trigonal CaAcReO$_6$ (P312) by r2SCAN meta-GGA -> main component V$_{zz}$ of the EFG tensor at Re 0.68 ×10²¹ V/m², η$_Q$(Re) 0.00, absolute value of the nuclear quadrupole coupling constant of rhenium 31.8 MHz, highest NQR transition frequency for Re 9.55 MHz, main component V$_{zz}$ of the EFG tensor at O 1.90 ×10²¹ V/m², η$_Q$(O) 0.21
triclinic C$_{14}$H$_6$Cl$_2$CuN$_2$O$_8$ (P$\bar{1}$) by r2SCAN+rVV10 -> main component V$_{zz}$ of the EFG tensor at Cu -13.6 ×10²¹ V/m², η$_Q$(Cu) 0.04, absolute value of the nuclear quadrupole coupling constant of copper 72.6 MHz, highest NQR transition frequency for Cu 36.3 MHz
monoclinic AgCrO$_3$F (C2/m) by r2SCAN meta-GGA -> main component V$_{zz}$ of the EFG tensor at Ag -5.85 ×10²¹ V/m², η$_Q$(Ag) 0.62, main component V$_{zz}$ of the EFG tensor at Cr 4.26 ×10²¹ V/m², η$_Q$(Cr) 0.14, absolute value of the nuclear quadrupole coupling constant of chromium 15.5 MHz, highest NQR transition frequency for Cr 7.75 MHz
Mn2FeGeC (C2/m) by r2SCAN meta-GGA -> main component V$_{zz}$ of the EFG tensor at Mn -11.3 ×10²¹ V/m², η$_Q$(Mn) 0.17, absolute value of the nuclear quadrupole coupling constant of manganese 90.0 MHz, highest NQR transition frequency for Mn 26.9 MHz, main component V$_{zz}$ of the EFG tensor at Fe -11.2 ×10²¹ V/m², η$_Q$(Fe) 0.33
tetragonal Nb$_3$Pd$_2$Cu (P4/mmm) by r2SCAN meta-GGA -> main component V$_{zz}$ of the EFG tensor at Pd -0.93 ×10²¹ V/m², η$_Q$(Pd) 0.00, absolute value of the nuclear quadrupole coupling constant of palladium 14.8 MHz, highest NQR transition frequency for Pd 4.44 MHz, main component V$_{zz}$ of the EFG tensor at Cu -2.65 ×10²¹ V/m², η$_Q$(Cu) 0.00
monoclinic MgFe$_2$AsO$_4$ (C2/c) by r2SCAN+U -> main component V$_{zz}$ of the EFG tensor at Mg 2.42 ×10²¹ V/m², η$_Q$(Mg) 0.11, absolute value of the nuclear quadrupole coupling constant of magnesium 11.6 MHz, highest NQR transition frequency for Mg 3.48 MHz, main component V$_{zz}$ of the EFG tensor at As -32.6 ×10²¹ V/m², η$_Q$(As) 0.17
Na3Li3In2F12 (Ia-3d) by r2SCAN meta-GGA -> main component V$_{zz}$ of the EFG tensor at F 6.68 ×10²¹ V/m², η$_Q$(F) 0.13
tetragonal YAl$_6$ (P4/nbm) by r2SCAN meta-GGA -> main component V$_{zz}$ of the EFG tensor at Y 0.51 ×10²¹ V/m², η$_Q$(Y) 0.00
orthorhombic Y$_2$Ru$_2$Sn (Immm) by r2SCAN meta-GGA -> main component V$_{zz}$ of the EFG tensor at Sn 17.1 ×10²¹ V/m², η$_Q$(Sn) 0.82
monoclinic C$_{20}$H$_8$S$_2$ (P2$_1$/c) by r2SCAN+rVV10 -> main component V$_{zz}$ of the EFG tensor at S 19.5 ×10²¹ V/m², η$_Q$(S) 0.87, absolute value of the nuclear quadrupole coupling constant of sulfur 32.8 MHz, highest NQR transition frequency for S 18.3 MHz
tetragonal Ti$_6$CSb$_2$ (I4/mmm) by r2SCAN meta-GGA -> main component V$_{zz}$ of the EFG tensor at C 0.16 ×10²¹ V/m², η$_Q$(C) 0.90, main component V$_{zz}$ of the EFG tensor at Sb -3.46 ×10²¹ V/m², η$_Q$(Sb) 0.54, absolute value of the nuclear quadrupole coupling constant of antimony 45.4 MHz, highest NQR transition frequency for Sb 13.0 MHz
cubic Hf$_2$Rh$_6$B (Fm$\bar{3}$m) by r2SCAN meta-GGA -> main component V$_{zz}$ of the EFG tensor at Hf 0.00 ×10²¹ V/m², main component V$_{zz}$ of the EFG tensor at Rh -2.80 ×10²¹ V/m², η$_Q$(Rh) 0.00, main component V$_{zz}$ of the EFG tensor at B 0.00 ×10²¹ V/m²
orthorhombic Ca$_2$CoO$_4$ (Immm) by r2SCAN+U -> main component V$_{zz}$ of the EFG tensor at Ca -1.99 ×10²¹ V/m², η$_Q$(Ca) 0.15, absolute value of the nuclear quadrupole coupling constant of calcium 1.96 MHz, highest NQR transition frequency for Ca 0.420 MHz, main component V$_{zz}$ of the EFG tensor at Co -11.8 ×10²¹ V/m², η$_Q$(Co) 0.63
Sc3Pd12Bi (P4/mmm) by r2SCAN meta-GGA -> main component V$_{zz}$ of the EFG tensor at Bi 9.48 ×10²¹ V/m², η$_Q$(Bi) 0.00, absolute value of the nuclear quadrupole coupling constant of bismuth 96.7 MHz, highest NQR transition frequency for Bi 16.1 MHz
ScAuZn4 (P6/mmm) by r2SCAN meta-GGA -> main component V$_{zz}$ of the EFG tensor at Sc -3.17 ×10²¹ V/m², η$_Q$(Sc) 0.00, absolute value of the nuclear quadrupole coupling constant of scandium 16.9 MHz, highest NQR transition frequency for Sc 3.62 MHz, main component V$_{zz}$ of the EFG tensor at Zn 4.39 ×10²¹ V/m², η$_Q$(Zn) 0.00
NaTlSrI4 (Imma) by r2SCAN+rVV10 -> main component V$_{zz}$ of the EFG tensor at Sr 4.31 ×10²¹ V/m², η$_Q$(Sr) 0.62, absolute value of the nuclear quadrupole coupling constant of strontium 31.8 MHz, highest NQR transition frequency for Sr 5.13 MHz
rhombohedral AuCrSe$_2$ (R$\bar{3}$m) by r2SCAN meta-GGA -> main component V$_{zz}$ of the EFG tensor at Cr 1.43 ×10²¹ V/m², η$_Q$(Cr) 0.00, absolute value of the nuclear quadrupole coupling constant of chromium 5.17 MHz, highest NQR transition frequency for Cr 2.59 MHz, main component V$_{zz}$ of the EFG tensor at Se 12.3 ×10²¹ V/m², η$_Q$(Se) 0.00
B2 Ce1 Co3 (P6/mmm) by r2SCAN meta-GGA -> main component V$_{zz}$ of the EFG tensor at Co -1.71 ×10²¹ V/m², η$_Q$(Co) 0.14, absolute value of the nuclear quadrupole coupling constant of cobalt 17.4 MHz, highest NQR transition frequency for Co 3.72 MHz, main component V$_{zz}$ of the EFG tensor at B -0.06 ×10²¹ V/m², η$_Q$(B) 0.94
HoNi4Au (F-43m) by r2SCAN meta-GGA -> main component V$_{zz}$ of the EFG tensor at Ho 0.00 ×10²¹ V/m², main component V$_{zz}$ of the EFG tensor at Ni 0.26 ×10²¹ V/m², η$_Q$(Ni) 0.00, absolute value of the nuclear quadrupole coupling constant of nickel 1.01 MHz, highest NQR transition frequency for Ni 0.503 MHz, main component V$_{zz}$ of the EFG tensor at Au 0.00 ×10²¹ V/m²
Ir2ZrIn (Pmmm) by r2SCAN meta-GGA -> main component V$_{zz}$ of the EFG tensor at Zr -4.73 ×10²¹ V/m², η$_Q$(Zr) 0.24, absolute value of the nuclear quadrupole coupling constant of zirconium 20.1 MHz, highest NQR transition frequency for Zr 5.97 MHz, η$_Q$(In) 1
Sr-åkermanite (Sr2MgSi2O7) (P-421m) by r2SCAN meta-GGA -> main component V$_{zz}$ of the EFG tensor at Sr -5.57 ×10²¹ V/m², η$_Q$(Sr) 0.00, absolute value of the nuclear quadrupole coupling constant of strontium 41.1 MHz, highest NQR transition frequency for Sr 6.85 MHz, main component V$_{zz}$ of the EFG tensor at Mg 1.38 ×10²¹ V/m², η$_Q$(Mg) 0.00
tetragonal GdBi$_2$O$_4$I (P4/mmm) by r2SCAN meta-GGA -> main component V$_{zz}$ of the EFG tensor at Gd -4.99 ×10²¹ V/m², η$_Q$(Gd) 0.00, absolute value of the nuclear quadrupole coupling constant of gadolinium 153 MHz, highest NQR transition frequency for Gd 76.7 MHz, main component V$_{zz}$ of the EFG tensor at Bi -19.3 ×10²¹ V/m², η$_Q$(Bi) 0.00
hexagonal Ba$_2$BiRuO$_6$ (P6$_3$/mmc) by r2SCAN meta-GGA -> main component V$_{zz}$ of the EFG tensor at Bi -16.2 ×10²¹ V/m², η$_Q$(Bi) 0.00, absolute value of the nuclear quadrupole coupling constant of bismuth 166 MHz, highest NQR transition frequency for Bi 27.6 MHz, main component V$_{zz}$ of the EFG tensor at Ru 0.72 ×10²¹ V/m², η$_Q$(Ru) 0.12
monoclinic SrGa$_4$O$_7$ (C2/c) by r2SCAN meta-GGA -> main component V$_{zz}$ of the EFG tensor at Sr -5.72 ×10²¹ V/m², η$_Q$(Sr) 0.65, absolute value of the nuclear quadrupole coupling constant of strontium 42.2 MHz, highest NQR transition frequency for Sr 6.79 MHz